Calculated properties

MnCoPtAl [F-43m]
functional: r2SCAN
cell volume: 211.7 Å³
number of atoms in the cell: 16

BaRh₂S₆ [#162]
functional: r2SCAN+SOC
cell volume: 188.8 Å³
number of formula units Z: 1

Li₂MgTiS₄ [#82]
functional: PET-MAD-S 1.6 (machine-learned potential)
cell volume: 343.5 Å³
number of formula units Z: 2

thallium arsenic selenide [#160]
functional: WC
cell volume (hexagonal axes, Z = 3): 578.8 Å³

rock-salt magnesium selenide [#225]
functional: HSE06+D3
cell volume (Z = 4): 155.1 Å³

ZrNb3CrN5 [Imm2]
functional: PET-OMat-S (machine-learned potential)
cell volume: 216.8 Å³
number of atoms in the cell: 20

NaTlAl₂Te₄ [#97]
functional: r2SCAN+rVV10
cell volume (Z = 2): 477.6 Å³

disodium peroxide [#187]
functional: OFR2
cell volume (4 atoms): 49.49 Å³

L12 FePd₃ [#221]
functional: PBEsol
cell volume (4 atoms): 56.18 Å³
volume per atom: 14.05 Å³

SrMg₃Se₄ [#221]
functional: PET-OMAD-S (machine-learned potential)
cell volume: 185.6 Å³
number of atoms in the cell: 8

Sm₂Hf₂O₅S₂ [#139]
functional: r2SCAN
cell volume (22 atoms): 372.2 Å³
volume per atom: 16.92 Å³

Ca4CuP3 [P63/mmc]
functional: r2SCAN
cell volume: 373.8 Å³
number of formula units Z: 2

Tc2OsC [P-6m2]
functional: r2SCAN
cell volume (4 atoms): 47.84 Å³

Mn₄NBr₅ [#2]
functional: r2SCAN+U+rVV10
cell volume: 441.0 Å³
number of formula units Z: 2

Sn3Si5 [P3m1]
functional: r2SCAN
cell volume (8 atoms): 202.4 Å³

Pd3Cu2Au4 [C2/m]
functional: r2SCAN
cell volume: 276.8 Å³
number of formula units Z: 2

Ge₃C [#156]
functional: r2SCAN+rVV10
cell volume: 68.47 Å³
number of formula units Z: 1

orthorhombic LuFeO₃ [#62]
functional: vdW-DF2
cell volume: 235.2 Å³
number of formula units Z: 4

MgHg₃Zn₂Te₆ [#156]
functional: BLYP
cell volume: 435.9 Å³
number of atoms in the cell: 12

YSi₂NbO₈ [#119]
functional: PBE
cell volume (Z = 2): 271.5 Å³

rock-salt SnP [Fm-3m]
functional: r2SCAN
cell volume (8 atoms): 171.0 Å³

Ge3S2Se2Te2 [P3m1]
functional: r2SCAN+rVV10
cell volume (Z = 1): 209.8 Å³

Ca₂RuGa₂ [#71]
functional: r2SCAN
cell volume: 220.1 Å³
number of formula units Z: 2

B₁₂SiC [#160]
functional: HSE06
cell volume (hexagonal axes, 42 atoms): 333.4 Å³